| Compound | Space group | System | Theory | Remark | Result |
|---|---|---|---|---|---|
| luzonite Ga0.75Al0.25As | - | antimony incorporated on the gallium sublattice (SbGa) | the study of a defect in HSE06 (with r²SCAN's lattice and size correction) | - | donor level below the CBM (HSE06) 0.38 eV; HSE06-calculated depth ΔE of the deepest defect level from the closer of E_c and E_v 0.76 eV |
| beta-gallium(III) oxide | C2/m, no. 12 | arsenic incorporated on the gallium sublattice (AsGa) | the study of a defect in HSE06 (with r²SCAN's lattice and size correction) | - | donor level below the CBM (HSE06) 1.30 eV; HSE06-calculated depth ΔE of the deepest defect level from the closer of E_c and E_v 1.30 eV |
| 3C-SiC | F-43m | As on Si's site | a hydrogen-like model (on r²SCAN's band mass) | a hydrogen-like estimate | donor level below the CBM (HSE06) 0.04 eV; HSE06-calculated depth ΔE of the deepest defect level from the closer of E_c and E_v 0.04 eV |
| SrAlSiN3 | P21 | N vacancy | the study of a defect in HSE06 (on r²SCAN's structures) | - | donor level below the CBM (HSE06) 1.39 eV; HSE06 defect acceptor level above the VBM 3.57 eV; HSE06-calculated depth ΔE of the deepest defect level from the closer of E_c and E_v 1.39 eV |